CuAu-I GaAlAs₂, antisite As on the Ga sublattice (As_Ga)
functional: DD-RSH-CAM
ZPL of the conduction-band-to-defect transition (initial charge state +1): 1.01 eV
relaxation energy for electron capture in charge state +1: 0.16 eV
average phonon energy ⟨ħω⟩ for electron trapping at a defect of charge +1: 31 meV
S (Huang–Rhys, lower bound) for e⁻ capture at q = +1: 5.1
configuration-coordinate crossing-point barrier for electron capture by the +1 charge state: 1.16 eV
PL peak position for radiative electron capture by the +1 charge state: 0.85 eV